Calculated properties

Task: estimate the r2SCAN+rVV10 result for Ca3AsP (C2/c, #15).
Answer: energy above hull (E_hull) 107 meV atom⁻¹, E_coh 3.90 eV atom⁻¹ and ρ 2.61 g/cc

Q: What does r2SCAN give for Gd2P3N7 (P-421m)?
A: The energy above hull (E_hull) is 0.0 meV atom⁻¹, the E_coh is 5.58 eV atom⁻¹ and the ρ is 6.04 g/cc.

Task: estimate the G0W0@HSE06 with spin-orbit coupling result for Bi2AsS2 (C2/m, #12).
Answer: signed inversion gap at the G0W0 level (negative when bands are inverted) 0.48 eV, energy margin of the class assignment at the G0W0 level 0.48 eV and lasting inversion energy from one-shot GW 0.48 eV

Task: estimate the r2SCAN+U result for Sr2CoReO6 (R-3, #148).
Answer: number of 3d electrons per cobalt atom in filled states 7.2, Co 3d-band center vs. EF (occupied states) -4.18 eV, number of 5d electrons per rhenium atom in filled states 4.1, Re 5d-band center vs. EF (occupied states) -6.53 eV, number of 2p electrons per oxygen atom in filled states 5.1 and O 2p-band center vs. EF (occupied states) -4.79 eV

Q: What does r2SCAN+rVV10 give for Pb2Pt3O8 (C2/m, #12)?
A: The energy cost of exfoliation per unit area (ΔE_exf) is 35.4 meV Å⁻², the layer exfoliation energy (ΔE_exf) is 91 meV atom⁻¹ and the rigid-layer exfoliation energy is 43.1 meV Å⁻².

Q: What does r2SCAN give for Al substituting for Pb (next to 1 Se and 5 Te) in Pb4SeTe3 (P-1) (1 in 16)?
A: The lattice parameter along the a axis is 4.531 angstrom, the lattice constant b is 7.874 angstrom, the c lattice constant is 7.854 angstrom, the average nearest-neighbor distance at the 6-coordinate dopant site is 2.996 angstrom and the atomic volume change ΔΩ/Ω0 is -1.228 %.

Q: What does r2SCAN give for the (401) face of SnNbO4 (Cm, #8)?
A: The surface energy γ is 0.7 J/m^2.

Q: What does r2SCAN give for Sc2Pt2Ga3Al (Cm, #8)?
A: The Vzz(Al) is 1.57 ×10²¹ V/m², the EFG asymmetry parameter η at the Al site is 0.17, the size of the Al NMR quadrupolar coupling CQ is 5.58 MHz and the position of the highest-frequency peak in the aluminum NQR spectrum is 1.66 MHz.

Task: estimate the LDA+SOC result for VSe (vanadium(II) selenide) (P63/mmc, #194) (+1.2% biaxial strain parallel to (10-10)) (remark: not the ground state).
Answer: density of states within about 0.2 eV of the Fermi energy 1.294 states/eV per atom, maximum spin magnetic moment on a single atom 2.109 μ_B and magnitude of the largest atomic orbital magnetic moment 0.045 μ_B

Q: What does r2SCAN give for half-Heusler MgPtSb?
A: The interband ε2 at 3 eV is 7.3 and the interband ε2 at 5 eV is 9.0.

Task: estimate the r2SCAN result for LaYPt4In2 (P-6m2, #187).
Answer: partial DOS of La 5d states at EF per eV and La atom 0.57, partial DOS of La 4f states at EF per eV and La atom 0.063, partial DOS of Y 4d states at EF per eV and Y atom 0.49, partial DOS of Pt 5d states at EF per eV and Pt atom 0.19, partial DOS of In 5s states at EF per eV and In atom 0.061 and partial DOS of In 5p states at EF per eV and In atom 0.62

Q: What does PBEsol give for Lu2RuAgC (P4/mmm)?
A: The C33 is 427.9 GPa, the C44 is 45.82 GPa, the free-carrier plasma energy averaged over all directions is 4.387 eV, the intraband plasma energy for polarisation parallel to the basal plane is 3.669 eV, the bare c-axis plasma frequency ωp,c is 5.551 eV and the orientation-averaged ρλ product is 14.96 10⁻¹⁶ Ω m².

Q: What does r2SCAN with HSE06 band edges give for Nb on Ti's site in Ca2Ti3O8 (C2/m) (site 4h at 0 0.27 0.5) (remark: further charges may be stable)?
A: The (0/+) thermodynamic transition level above the valence band edge is 3.62 eV.

Task: estimate the r2SCAN result for Ta2Mo4C3N3 (Cm, #8).
Answer: calculated Eg 0.0 eV

Q: What does r2SCAN give for Sr2AuGe (P21/m, #11)?
A: The mean atomic volume is 30 Å³ per atom.

Task: estimate the optB86b-vdW result for CaMgBi (I4/mmm).
Answer: E_f -0.7 eV atom⁻¹

Q: What does r2SCAN+rVV10 give for C24H38N2O4 (P-1, #2)?
A: The minimum H–N interatomic distance is 1.04 angstrom, the minimum C–H interatomic distance is 1.08 angstrom, the minimum C–O interatomic distance is 1.26 angstrom and the nearest-neighbour spacing d(C–C) is 1.37 angstrom.

Q: What does r2SCAN give for Mg2IrGa (P63/mmc, #194)?
A: The partial DOS of Ir 5d states at EF per eV and Ir atom is 0.52, the partial DOS of Ga 4s states at EF per eV and Ga atom is 0.071 and the partial DOS of Ga 4p states at EF per eV and Ga atom is 0.81.

Task: estimate the rev-vdW-DF2 result for SiTe (silicon monotelluride) (Cmc21, #36) (relaxed from Cmc2_1).
Answer: bulk modulus 28 GPa

Q: What does r2SCAN give for Y2PdAu3 (Pmm2, #25)?
A: The bare conduction-electron plasma energy Ep is 5.02 eV, the lowest principal unscreened plasma frequency is 4.57 eV, the first (lowest) plasmon energy is 10.48 eV, the localised surface plasmon Q factor (−ε1/ε2) for 633 nm light is 0.29, the percentage of solar radiation absorbed by an opaque slab is 42 % and the T_lum (film thickness 10 nm) is 41 %.

Q: What does r2SCAN give for Mg4InSn4 (I4/m, #87)?
A: The mean atomic volume is 24 Å³ per atom.

Q: What does PET-OMAD-S+D3(BJ) (machine-learned potential) give for a freestanding sheet of HfPtS3Se (Pm, #6) (number of layers: 2)?
A: The cleavage energy is 0.8 J/m^2.

Q: What does r2SCAN give for V4CrFe (C2/m)?
A: The average atomic basin volume of vanadium from Bader analysis is 11.7 Å3, the average atomic basin volume of chromium from Bader analysis is 13.4 Å3 and the average atomic basin volume of iron from Bader analysis is 14.8 Å3.

Task: estimate the r2SCAN result for Mg2NiZn2 (Ibam, #72).
Answer: resistivity–mean free path product along the worst axis 23.7 ×10⁻¹⁶ Ω m²